First-principles data

crystal; space group; case; theory; highest principal lattice thermal conductivity (LTC) at 500 K from an r2SCAN phonon BTE calculation [W/(m·K)]; average LTC at 500 K excluding isotope scattering, from r2SCAN Boltzmann transport calculations [W/(m·K)]; four-phonon contribution to the total scattering rate of heat-carrying phonons at 500 K (BTE, r2SCAN) [%]; κ-weighted median phonon MFP (r2SCAN, BTE, 500 K) [nm]; r2SCAN phonon thermal conductivity in the a direction at 500 K from Boltzmann transport theory [W/(m·K)]; BTE-calculated b-direction phonon thermal conductivity κph at 500 K in r2SCAN [W/(m·K)]
magnesium platinum oxide MgPtO₃; No. 161; temperature: 500, grain: 100; r2SCAN meta-GGA; 23.10; 20.32; 4.8; 62.6; 18.65; 18.65